Simulation summary

* Ga3Mo2 in P4/m: r²SCAN unit cell volume (Z = 2) 151.6 Å³
* MnNa2O3 in C2/m: r2SCAN+U unit cell volume 247.4 Å³, number of atoms in the cell 24
* ZnMgS2 in P3m1: GGA-PBEsol cell volume V (4 atoms) 83.46 Å³
* CoPtNi6Si4 in Pm: GGA-PBE conventional cell volume (Z = 1) 138.4 Å³
* Ga2PdPtTi2 in P-6m2: PET-MAD-S 1.6 (machine-learned potential) unit cell volume (6 atoms) 90.84 Å³
* Zr2Lu2S7 in Fd-3m: MS0 volume of the unit cell (Z = 8) 2025 Å³
* CuPt-ordered AlGaAs2: GGA-PBE unit cell volume (hexagonal axes, 12 atoms) 285.5 Å³, volume per atom 23.79 Å³
* delafossite CuInO2 in R-3m: GGA-PBE unit cell volume (hexagonal axes) 170.5 Å³, number of atoms in the cell 12